Computed values

Q: What does DFT-HSE06 give for Bi2SrO6 (space group P-31m, no. 162)?
A: The strongest infrared line in HSE06 is 456 cm⁻¹, the strength of the strongest infrared line in HSE06 is 2977 km/mol per formula unit, the strength per volume of all the infrared lines in HSE06 is 38.39 km/mol per Å³, the share of the strongest infrared line in the strength of all, in HSE06 is 54 % and the highest vibration at Γ, without the longitudinal shift, in HSE06 is 598 cm⁻¹.